Calculations on LaAu2S4O16 (C2/m) with r2SCAN yield a magnetic moment per formula unit of 1.00 μB.

Calculations on CoPdNi2 (P3m1) with HISS (remark: doubtful: the cells may be in different spin or electronic states, so their differences needn't come from the stated change; another spin order may be lower) yield a magnetic moment per formula unit of 3.85 μB.

Calculations on Bi3TlTe2I6 (P-1) with r2SCAN+rVV10 yield a magnetic moment per formula unit of 0.00 μB.

With HSE06, we obtain for CoRh (P-3m1) (remark: another spin order may be lower) a magnetic moment per formula unit of 2.55 μB.

With LDA, we obtain for L12 MnNi3 (Pm-3m) a magnetic moment per formula unit of 4.51 μB.

Calculations on ZnBe2Rh2 (P4/mbm) with r2SCAN yield a magnetic moment per formula unit of 0.00 μB.

Calculations on Co2CrB4 (Immm) with PBE yield a magnetic moment per formula unit of 0.00 μB.

Calculations on AgF3 (R-3c) with PBE yield a magnetic moment per formula unit of 0.00 μB.

With HSE06, we obtain for MoSn2O6 (Cmmm) a magnetic moment per formula unit of 0.00 μB.

Calculations on Mn2SnS6 (C2/m) with HSE06 (remark: other calculations of this phase find no net moment) yield a magnetic moment per formula unit of 6.00 μB.

With r2SCAN, we obtain for Ag2O3 (Fdd2) a magnetic moment per formula unit of 0.00 μB.

Calculations on AlNiCo8Nb2 (P3m1) with TM (remark: another spin order may be lower) yield a magnetic moment per formula unit of 6.72 μB.

Calculations on SrEuO2 (Pm) with PBE (remark: another spin order may be lower) yield a magnetic moment per formula unit of 6.99 μB.

Calculations on Sc12RuAl3 (P4/mmm) with r2SCAN yield a magnetic moment per formula unit of 0.28 μB.

Calculations on PaC2 (I4/mmm) with r2SCAN yield a magnetic moment per formula unit of 0.00 μB.

With r2SCAN+rVV10, we obtain for HgMn4S8 (P-1) a magnetic moment per formula unit of 0.00 μB.

With r2SCAN+U+rVV10, we obtain for MnMgKBr6 (P-31c) a magnetic moment per formula unit of 4.00 μB.

Calculations on Cs2MoI6 (P-3m1) with AM05 (remark: another spin order may be lower) yield a magnetic moment per formula unit of 2.00 μB.

Calculations on Zn2Y5Sb (I4/mcm) with r2SCAN yield a magnetic moment per formula unit of 0.00 μB.

Calculations on CrKS2 (R-3m) with r2SCAN yield a magnetic moment per formula unit of 3.0 μB.

With vdW-DF-C09, we obtain for VReS2Te2 (P-6m2) (remark: another spin order may be lower) a magnetic moment per formula unit of 0.69 μB.

Calculations on ZrBe2Sr4Si3O14 (Cm) with r2SCAN yield a magnetic moment per formula unit of 0.00 μB.

With r2SCAN+rVV10, we obtain for LuF3 (P6_3/m) a magnetic moment per formula unit of 0.00 μB.

Calculations on Bi2GdO4F (I-4m2) with r2SCAN yield a magnetic moment per formula unit of 0.00 μB.

Calculations on Ga2Mg4Y (P4_2/mnm) with r2SCAN yield a magnetic moment per formula unit of 0.00 μB.

With PW91, we obtain for NbRuO4 (Cmmm) a magnetic moment per formula unit of 0.30 μB.

Calculations on Al2Pd2FeMnTi2 (P-4m2) with mBEEF (remark: another spin order may be lower) yield a magnetic moment per formula unit of 0.94 μB.

Calculations on GaOs4Ge3 (R3) with r2SCAN+rVV10 yield a magnetic moment per formula unit of 0.00 μB.

With r2SCAN, we obtain for Rb2Mn2C12O12·2H2O (P21/c) a magnetic moment per formula unit of 0.00 μB.

Calculations on NaAlC (Pnma) with HSE06 yield a magnetic moment per formula unit of 0.00 μB.

With r2SCAN+U+rVV10, we obtain for VNbBr2Cl4 (C2) a magnetic moment per formula unit of 0.00 μB.

Calculations on CrTi2N3 (Immm) with PBEsol yield a magnetic moment per formula unit of 1.95 μB.